Computed values

compound, space group, system, theory, result
LiCaP, "Pnma, orthorhombic", -, r2SCAN shifted to the HSE06 gap, long-wavelength limit of the optical refractive index n∞ 2.68; clamped-ion dielectric permittivity ε(∞) 7.16; refractive index at a wavelength of 589 nm 3.00; birefringence in the long-wavelength limit 0.029; double refraction for 589 nm light 0.034; photon energy hν at the 1 per micron onset of direct absorption 2.54 eV
HfNbO₄, "P4̄2₁m, tetragonal", -, mBEEF, average DOS within approximately ±0.4 eV of the Fermi level 0.528 states/eV per atom
Sr₂CdZnO₂S₂, "P3m1, trigonal", absolute temperature 300 K, DFT (r2SCAN), lattice contribution to the thermal conductivity 4.2 W m⁻¹ K⁻¹; lattice thermal conductivity κ_pure of isotopically pure material 4.2 W m⁻¹ K⁻¹; lattice thermal conductivity including grain-boundary scattering (100 nm grains) 2.8 W m⁻¹ K⁻¹; lattice thermal diffusivity 2.3 mm²/s; CV per unit volume 1.82 MJ/(m³ K); heat-capacity-weighted mean anharmonic linewidth relative to frequency (%) 2.4
Ba(N₃)₂, "P2₁/m, monoclinic", -, DD-r2SCANH with spin-orbit coupling, "smallest vertical gap relative to the band gap Eg, both from DD-r2SCANH 0.00 eV"